First-principles data

## F2NiS2 (C2/m, No. 12)
r²SCAN+rVV10 results
volume: 15.2 Å³ per atom

## B4Ir4Mg (P42/n, No. 86)
r²SCAN results
Ir 5d partial density of states at the Fermi level per eV per Ir atom: 0.74
B 2p partial density of states at the Fermi level per eV per B atom: 0.17